Calculated properties

| Crystal | Symmetry | Theory | Result |
|---|---|---|---|
| ZnTe (zinc telluride) | - | DFT-PBEsol | unit cell volume 221.9 Å³; number of atoms in the cell 8; volume per atom 27.73 Å³ |
| K2ReH9 (potassium rhenium hydride) | P-62m | hybrid DFT (HSE06) | unit cell volume (36 atoms) 440.6 Å³ |
| YTiNO2 | I212121 | DFT (r2SCAN) | unit cell volume 229.5 Å³; number of atoms in the cell 20 |
| Cu-Ni-Ag compound Cu4NiAg | Amm2 | DFT (r2SCAN) | unit cell volume (12 atoms) 147.5 Å³ |
| WNbSe4 | P-6m2 | GFN1-xTB (tight binding) | unit cell volume 109.9 Å³; number of formula units Z 1 |
| AgBiSb2Te4 | I4/mmm | r²SCAN+D3(BJ)-ATM | unit cell volume (Z = 2) 479.8 Å³ |
| PdSi (palladium silicide) | P4/nmm | hybrid DFT (HSE06) | unit cell volume 56.26 Å³; number of atoms in the cell 4; volume per atom 14.07 Å³ |
| CsNaMnAs2O6 | P21 | r²SCAN+U | unit cell volume (Z = 2) 405.7 Å³; volume per atom 18.44 Å³ |
| Cu3AsSe4 | P-43m | PET-OMat-S (machine-learned potential) | unit cell volume (Z = 1) 176.9 Å³; volume per atom 22.11 Å³ |
| PdAu2Sn2Sb2 (palladium gold tin antimonide) | C2/m | DFT-PBEsol | unit cell volume 318.6 Å³; number of atoms in the cell 14 |
| Bi2As2Se3Te3 | Cm | PBE+D3(BJ) | unit cell volume (20 atoms) 562.6 Å³; volume per atom 28.13 Å³ |
| W5GeSi9 | Fmm2 | PET-OMat-S (machine-learned potential) | unit cell volume 830.4 Å³; number of formula units Z 4 |
| Sc-Ir-Co-Ga compound ScIrCoGa | F-43m | WC | unit cell volume 224.4 Å³; number of formula units Z 4 |
| hexagonal YH3O3 | - | DFT-PBE | unit cell volume (14 atoms) 123.8 Å³ |
| Zr4Al4C7 (zirconium aluminum carbide) | P-3m1 | DFT (r2SCAN) | unit cell volume (15 atoms) 184.5 Å³ |
| BiS2 (bismuth sulfide) | C2/m | DFT-PBEsol | unit cell volume (Z = 8) 556.0 Å³ |
| Zr3Ni4As2Sb2 | I-42m | GAM | unit cell volume (22 atoms) 419.8 Å³ |
| Sc-Pd-Cu compound Sc3PdCu2 | P-3m1 | DFT (r2SCAN) | unit cell volume (Z = 2) 207.5 Å³ |
| Sc2CrC2 | C2/m | DFT-PBEsol | unit cell volume 260.5 Å³; number of formula units Z 4 |
| TaMoRh8 | Cmmm | DFT-PBEsol | unit cell volume 281.0 Å³; number of atoms in the cell 20 |
| Ti2N2S | Cmc21 | SevenNet-l3i5 (machine-learned potential) | unit cell volume (Z = 4) 365.7 Å³ |
| MnFe2CoGe2 | P3m1 | DFT-PBEsol | unit cell volume (Z = 1) 67.85 Å³ |
| Ta-Al compound TaAl5 | P-3m1 | DFT-PBE | unit cell volume (12 atoms) 203.1 Å³ |
| NaTi12B6N6S6 | P-62m | DFT (r2SCAN) | unit cell volume (31 atoms) 386.6 Å³ |